crystal; symmetry; functional; remark; result
InAl3PSb3; Pm; HSE06; -; volume of the unit cell (8 atoms) 225.9 Å³
Y2GaSn; P21/m; r²SCAN+rVV10; -; unit-cell volume (Z = 2) 203.6 Å³
Sm-type Li; -; HSE06; -; "volume of the conventional unit cell (hexagonal axes) 184.4 Å³; number of atoms in the cell 9"
DyTi2Co2; I4/mmm; PBEsol; -; unit cell volume (Z = 2) 162.7 Å³
rhombohedral Bi₂Te₃; R3̄m; PET-MAD-S 1.6+D3(BJ) (machine-learned potential); -; "cell volume (hexagonal axes) 524.9 Å³; number of atoms in the cell 15"
LaYNi₈Ge₂; Immm; MACE-MPA-0 (machine-learned potential); -; "conventional cell volume (Z = 2) 347.3 Å³; volume per atom 14.47 Å³"
Sc₂HfIn₃; P4/mmm; r2SCAN; -; "unit cell volume 131.1 Å³; number of atoms in the cell 6"
Al₁₀As₈BiP; P4̄; r2SCAN; -; unit-cell volume (20 atoms) 467.6 Å³
Ag₂CuAsTe₄; I4̄; r²SCAN+rVV10; -; cell volume (16 atoms) 467.2 Å³
Li₂SO₄; Fddd; PBEsol; -; unit cell volume (Z = 8) 563.4 Å³
In₃Te₂; P3̄m1; r²SCAN+rVV10; -; cell volume (5 atoms) 157.8 Å³
CaPbSn₂O₆; Pmm2; PBE; -; unit cell volume (10 atoms) 139.0 Å³
CuHS; P2₁3; HSEsol; -; "cell volume (12 atoms) 197.0 Å³; volume per atom 16.42 Å³"
CaTi(BO₃)₂; R3̄; HSE06; -; unit cell volume (hexagonal axes, Z = 3) 313.8 Å³
FeAlSe₃; Cmc2₁; SevenNet-l3i5 (machine-learned potential); doubtful: it relaxed to a cell whose proportions differ from the given one's by over 8%; "volume of the unit cell 393.7 Å³; number of formula units Z 4; volume per atom 19.68 Å³"
Ra₂AmF₈; C2/m; r2SCAN; -; unit cell volume (Z = 2) 364.5 Å³